Calculated properties

Sc₄HfNi₅ (P4/mmm) | r2SCAN (remark: metallic, and in good metals electrons carry most of the heat) | bulk over shear modulus: 2.39 | longitudinal sound speed: 5.26 km/s | transverse sound speed: 2.72 km/s | mean sound speed: 3.05 km/s | Debye temperature: 363 K | minimum lattice thermal conductivity: 0.95 W/(m K)
Y₃Sb₅O₁₂ (I-43m) | r2SCAN | bulk over shear modulus: 1.52 | longitudinal sound speed: 4.88 km/s | transverse sound speed: 2.89 km/s | mean sound speed: 3.20 km/s | Debye temperature: 381 K | minimum lattice thermal conductivity: 0.95 W/(m K)
Sr₆MgIn (I4/mmm) | r2SCAN (remark: metallic, and in good metals electrons carry most of the heat) | bulk over shear modulus: 1.48 | longitudinal sound speed: 3.23 km/s | transverse sound speed: 1.92 km/s | mean sound speed: 2.13 km/s | Debye temperature: 178 K | minimum lattice thermal conductivity: 0.31 W/(m K)
Ca₂HoTaO₆ (P2₁/c) | r2SCAN | bulk over shear modulus: 1.81 | longitudinal sound speed: 6.38 km/s | transverse sound speed: 3.60 km/s | mean sound speed: 4.01 km/s | Debye temperature: 507 K | minimum lattice thermal conductivity: 1.4 W/(m K)
Mg9InGa2 (P4/mmm) | r2SCAN (remark: metallic, and in good metals electrons carry most of the heat) | bulk over shear modulus: 1.87 | longitudinal sound speed: 5.03 km/s | transverse sound speed: 2.81 km/s | mean sound speed: 3.13 km/s | Debye temperature: 339 K | minimum lattice thermal conductivity: 0.79 W/(m K)
Mg3In8 (C2/m) | r2SCAN (remark: metallic, and in good metals electrons carry most of the heat) | bulk over shear modulus: 4.75 | longitudinal sound speed: 3.05 km/s | transverse sound speed: 1.24 km/s | mean sound speed: 1.40 km/s | Debye temperature: 144 K | minimum lattice thermal conductivity: 0.37 W/(m K)
V₂Ru₃Ge (Cmmm) | r2SCAN (remark: metallic, and in good metals electrons carry most of the heat) | bulk over shear modulus: 2.08 | longitudinal sound speed: 6.50 km/s | transverse sound speed: 3.52 km/s | mean sound speed: 3.93 km/s | Debye temperature: 492 K | minimum lattice thermal conductivity: 1.3 W/(m K)
12R-Ba₄CeMn₃O₁₂ | r2SCAN+U | bulk over shear modulus: 2.87 | longitudinal sound speed: 5.43 km/s | transverse sound speed: 2.65 km/s | mean sound speed: 2.97 km/s | Debye temperature: 367 K | minimum lattice thermal conductivity: 1.0 W/(m K)
Co₂PdS₄ (Fd-3m) | r2SCAN (remark: metallic, and in good metals electrons carry most of the heat) | bulk over shear modulus: 4.47 | longitudinal sound speed: 5.57 km/s | transverse sound speed: 2.31 km/s | mean sound speed: 2.62 km/s | Debye temperature: 313 K | minimum lattice thermal conductivity: 0.91 W/(m K)
CuTaVS₄ (Imma) | r2SCAN (remark: metallic, and in good metals electrons carry most of the heat) | bulk over shear modulus: 2.49 | longitudinal sound speed: 5.17 km/s | transverse sound speed: 2.65 km/s | mean sound speed: 2.96 km/s | Debye temperature: 337 K | minimum lattice thermal conductivity: 0.85 W/(m K)
Y₂SnF₈ (C2/m) | r2SCAN | bulk over shear modulus: 2.10 | longitudinal sound speed: 4.95 km/s | transverse sound speed: 2.67 km/s | mean sound speed: 2.98 km/s | Debye temperature: 377 K | minimum lattice thermal conductivity: 1.0 W/(m K)
Mg3AsN (P4/mbm) | r2SCAN | bulk over shear modulus: 1.20 | longitudinal sound speed: 7.41 km/s | transverse sound speed: 4.65 km/s | mean sound speed: 5.12 km/s | Debye temperature: 620 K | minimum lattice thermal conductivity: 1.5 W/(m K)